Computed values

When Ag2SnTe3 [Imm2] is calculated with r2SCAN+rVV10, the nearest-neighbour Ag–Te distance is 2.74 Å and the nearest-neighbour Sn–Te distance is 2.74 Å.
When Pd2SnTe [P21/c] is calculated with r2SCAN, the nearest-neighbour Pd–Te distance is 2.65 Å and the nearest-neighbour Pd–Sn distance is 2.70 Å.
When Ba4Ag3Al [Pmm2] is calculated with r2SCAN, the nearest-neighbour Ag–Al distance is 2.79 Å, the NN Ag–Ag separation is 2.92 Å, the nearest-neighbour Ba–Ag distance is 3.38 Å and the nearest-neighbour Ba–Al distance is 3.45 Å.
We ran r2SCAN on ErFe2Ge2 [I4/mmm] and found that its nearest-neighbour Fe–Ge distance is 2.45 Å and its nearest-neighbour Er–Ge distance is 3.01 Å.
We ran r2SCAN on La2MgCo2 [Cmmm] and found that its NN Co–Co separation is 2.25 Å, its nearest-neighbour La–Co distance is 3.02 Å and its nearest-neighbour Mg–Co distance is 3.19 Å.
We ran r2SCAN+rVV10 on Cd4BeTe5 [I-4] and found that its nearest-neighbour Be–Te distance is 2.46 Å and its nearest-neighbour Cd–Te distance is 2.81 Å.
When EuGa2(SeO3)4 [P2/m] is calculated with r2SCAN, the nearest-neighbour Se–O distance is 1.68 Å, the nearest-neighbour Ga–O distance is 1.97 Å and the nearest-neighbour Eu–O distance is 2.60 Å.
We ran r2SCAN+rVV10 on C19H12F5NO2S [P-1] and found that its nearest-neighbour H–N distance is 1.02 Å, its nearest-neighbour C–H distance is 1.08 Å, its nearest-neighbour C–F distance is 1.33 Å, its NN C–C separation is 1.38 Å and its nearest-neighbour O–S distance is 1.43 Å.